First-principles data

formula & symmetry & method & size of the largest magnetic moment inside any manganese atomic sphere [μ_B] & size of the largest magnetic moment inside any chromium atomic sphere [μ_B] \\
\hline
Mn3Cr2Ge3O12 & Ia-3d & HSE & 4.41 & 2.48 \\